## CaAgP in P6_3/mmc
GGA-PBEsol results
highest zone-centre vibration of the computed cell: 315.1 cm⁻¹

## rock-salt CaSe in Fm-3m
PET-OMAD-S (machine-learned potential) results
highest zone-centre vibration of the computed cell: 191.8 cm⁻¹